DFT results

pyrite-type RhSe2 [Pa-3]; r2SCANh; ΔEf -0.49 eV per atom
tetragonal SrS2(001)/tetragonal Ca4As2O(001); r2SCAN+rVV10; separation work 1.02 J/m²; shortest interfacial contact distance 2.36 Å; interface dipole barrier 1.27 eV
hexagonal Ti(0001) contact on orthorhombic InPO4(011); r2SCAN+rVV10 with HSE06 band edges (remark: this method failed a lab check: a barrier's change between two metals on one substrate); Schottky barrier height for electrons 0.57 eV; Schottky barrier height for holes 3.95 eV
CrCs2Cl2F4 [I4/mmm]; r2SCAN with spin–orbit coupling; spin part of the magnetisation 0.12 T
barium cadmium telluride (Ba2CdTe3) [Pnma]; r2SCAN+rVV10 shifted to the HSE06 gap; real part of the refractive index for E ∥ a at 589 nm 2.84; refractive index at 589 nm for light polarized along b 2.83; c-axis refractive index at 589 nm 2.83
yttrium tin telluride (Y4SnTe4) [C2/m], evaluated at temperature T = 600 K; r2SCAN+rVV10 (remark: metallic, and in good metals electrons carry most of the heat; the lattice part leaves out scattering by electrons, so may be too high); intragrain lattice thermal conductivity along a for a grain size of 100 nm 1.3 W m⁻¹ K⁻¹; b-axis κph within one 100 nm crystallite 2.2 W m⁻¹ K⁻¹; κL ∥ c (within one 100 nm grain) 1.4 W m⁻¹ K⁻¹
Al6Tl8Si6O24ClF [P23]; DFT-HSE06; calculated Eg 4.72 eV
pyrochlore Hf2La2O7, La monovacancy; r2SCAN with HSE06 band edges; unpaired-electron count n_unp at a net charge of +3 0.00; unpaired-electron count n_unp at a net charge of +2 1; unpaired-electron count n_unp at a net charge of 0 1; unpaired-electron count n_unp at a net charge of -1 0.00; unpaired-electron count n_unp at a net charge of -2 1; unpaired-electron count n_unp at a net charge of -3 0.00
ZrWIr6 [P-6m2], on the lattice of TaWIr6; DFT (LDA); mean density of states in a window of roughly ±0.2 eV centred on EF 0.422 states/eV per atom
Rh-Al compound Rh3Al4 [R-3m]; r2SCAN+D4; shear modulus μ 76 GPa; Young's modulus 199 GPa
ZrGe2N4 [Pm]; DFT-r2SCAN; V/N 12.6 Å³ per atom
La-Zn-Al compound La12ZnAl3 [P4/mmm]; DFT-r2SCAN; unscreened Drude plasma energy 3.51 eV; lowest bare plasma energy over all polarisations 3.35 eV; lowest plasmon energy 10.08 eV; Q_LSP (−ε′/ε″) at 633 nm 0.54; solar absorptivity of the opaque material 31 %; luminous transmittance T_lum for a 10 nm thin film 18 %
TlCdMoF7 [Cmcm]; DFT-HSE06; largest unsigned sphere-projected magnetic moment among molybdenum sites 1.14 μ_B
VO3 [C2/m]; r2SCAN+rVV10; magnetic moment per atom 0.00 μ_B/atom
CuRb2HCl6 [I4/mmm]; r2SCAN+rVV10; electron effective mass 1.40 mₑ
Y2Ge2Bi [P4/mbm]; DFT-r2SCAN; unscreened Drude plasma energy 3.79 eV; lowest bare plasma energy over all polarisations 3.41 eV; lowest plasmon energy 15.42 eV; solar absorptivity of the opaque material 41 %; luminous transmittance T_lum for a 10 nm thin film 23 %; hyperbolic bandwidth 0.00 eV
NaNiZr2F11 [C2/m]; r2SCAN+U; maximum sphere-projected spin moment 1.77 μ_B
tin sulfide (SnS) [Cmc21]; r2SCAN with spin–orbit coupling; hole-band spin splitting 1 meV; conduction-electron spin splitting 0.00 meV; conduction-band spin-splitting coefficient α 0.05 eV Å
Rb2W2O7 [P21/c]; DFT-r2SCAN; ⟨ħω_LO⟩ 60 meV
Ba3V2O7 [I4/mmm]; r2SCAN+U; compression modulus 116 GPa
K2NaAlP2 [Ibam]; DFT-r2SCAN; compression modulus 28 GPa
KHoMo2O8 [Pbcn]; r2SCAN shifted to the HSE06 gap (remark: 4f levels left out); direct-transition absorption onset at α = 1 × 10⁴ cm⁻¹ 5.23 eV; calculated onset energy in excess of the band gap Eg 0.23 eV; direct-transition absorption onset at α = 10 × 10⁴ cm⁻¹ 5.46 eV; direct contribution to the absorption coefficient at 589 nm 0.00 per μm; limiting efficiency of a 0.5-micrometre-thick solar cell based on the direct absorption spectrum 0.0 %
Hf-V-Co compound HfVCo [Amm2]; DFT-r2SCAN; magnetic moment per atom 0.00 μ_B/atom
Mg-Cd-Sc-In compound Mg2CdSc6In3 [C2/m]; WC; mean density of states in a window of roughly ±0.4 eV centred on EF 0.919 states/eV per atom